Calculated properties

Within r2SCAN+U, tetragonal Cd7 Cu16 Mg1 O32 in I$\bar{4}$ is found to have a calculated V(dE_g/dV) of -0.58 eV and a bandgap shift per unit pressure of 4.0 meV per GPa.